Computed values

| Compound | Space group | System | Theory | Remark | Result |
|---|---|---|---|---|---|
| Y5In3S | P63/mcm | - | r2SCAN | - | mean Bader charge (Y) 1.55 e; mean Bader charge (In) -2.05 e; mean Bader charge (S) -1.62 e |
| Sr3Au11 | Immm | (123) surface | r2SCAN | - | work function 3.90 eV |
| rhombohedral Ba₆N₂Te₃ | R-3c, No. 167 | - | r2SCAN+rVV10 | - | calculated least direct gap 1.87 eV; calculated band gap with spin-orbit coupling 1.78 eV |
| hexagonal ordered Hf₀.₅Ti₀.₅Pd₂Al | P-6m2, No. 187 | (11-20) face, 6.3 Å film | r2SCAN | - | density of states within about 0.2 eV of the Fermi level 0.869 states/eV per atom |
| a-As₁₄Ge₁₂S₂₉.₉Sb₂₅Te₁₉.₁ | - | - | HSE06 | a learned potential made the glass | calculated gap without tail states 1.702 eV |
| rhombohedral Ca₄PtAu₂ intermetallic | R-3m, No. 166 | - | r2SCAN | - | interband ε2 (3 eV) 7.7; interband ε2 (5 eV) 4.7 |
| triclinic barium copper palladium fluoride BaCuPd₂F₈ | P-1, No. 2 | - | r2SCAN shifted to the HSE06 gap | - | onset of direct absorption at 1 per μm 3.24 eV; calculated onset above band gap 0.02 eV; onset of direct absorption at 10 per μm 3.25 eV; direct absorption at 589 nm 0.00 per μm; efficiency of an ideal solar cell 0.5 μm thick by direct absorption 2.6 % |
| MnPd12Au3 | P4/mmm | - | r2SCAN | - | nearest neighbours (Mn–Pd) 2.74 Å; nearest neighbours (Pd–Pd) 2.74 Å; nearest neighbours (Pd–Au) 2.79 Å |